Calculated properties

Q: What does DFT-PBE give for AlCoRuTa (space group P4mm, No. 99)?
A: The volume of the conventional unit cell is 55.86 Å³, the number of formula units Z is 1 and the volume per atom is 13.96 Å³.

Task: estimate the DFT-r2SCAN result for CLa3Mg (space group Pm-3m, No. 221).
Answer: volume of the conventional unit cell 149.1 Å³ and number of atoms in the cell 5

Q: What does DFT-r2SCAN give for Ac3Cu2Ge4 (space group C2/m, No. 12)?
A: The volume of the conventional unit cell is 439.4 Å³, the number of formula units Z is 2 and the volume per atom is 24.41 Å³.

Task: estimate the MACE-MPA-0 (machine-learned potential) result for Ge2O6TiZr (space group Pmm2, No. 25).
Answer: volume of the conventional unit cell 138.2 Å³ and number of atoms in the cell 10

Q: What does DFT-r2SCAN give for BeSO4 (space group I-4)?
A: The volume of the conventional unit cell (Z = 2) is 139.6 Å³ and the volume per atom is 11.63 Å³.

Task: estimate the PET-OMat-S (machine-learned potential) result for CoNi3Se4 (space group P-43m, No. 215).
Answer: volume of the conventional unit cell (Z = 1) 150.9 Å³ and volume per atom 18.86 Å³

Q: What does DFT-PBEsol give for CaCuGa2Ni (space group I-4m2, No. 119)?
A: The volume of the conventional unit cell (10 atoms) is 168.4 Å³.

Q: What does r2SCAN+rVV10 give for Be3CuNa2P3 (space group P6_3mc, No. 186)?
A: The volume of the conventional unit cell (Z = 2) is 283.1 Å³ and the volume per atom is 15.73 Å³.

Q: What does DFT-r2SCAN give for As4Ca3Si (space group Pnma, No. 62)?
A: The volume of the conventional unit cell is 773.8 Å³ and the number of atoms in the cell is 32.

Q: What does DFT-PBEsol give for Sn4Zn2S3Se3 (space group C2/m)?
A: The volume of the conventional unit cell is 540.7 Å³ and the number of formula units Z is 2.

Q: What does DFT (LDA) give for Ge2LaPdSi (space group I4mm, No. 107)?
A: The volume of the conventional unit cell is 186.8 Å³ and the number of formula units Z is 2.

Task: estimate the r2SCAN+rVV10 result for BiGeS7Sb3 (space group P3m1, No. 156).
Answer: volume of the conventional unit cell (12 atoms) 286.8 Å³

Q: What does DFT-PBEsol give for FeGe2LuZr (space group C2/m, No. 12)?
A: The volume of the conventional unit cell is 342.8 Å³ and the number of atoms in the cell is 20.

Q: What does PET-OMat-S (machine-learned potential) give for CGe (space group P-6m2, No. 187)?
A: The volume of the conventional unit cell is 22.89 Å³, the number of formula units Z is 1 and the volume per atom is 11.44 Å³.

Task: estimate the DFT-PBEsol result for CdNi6V (space group P4/mmm, No. 123).
Answer: volume of the conventional unit cell (8 atoms) 92.04 Å³

Task: estimate the DFT-PBEsol result for Nb2Zr (space group Cmcm, No. 63).
Answer: volume of the conventional unit cell 227.4 Å³, number of atoms in the cell 12 and volume per atom 18.95 Å³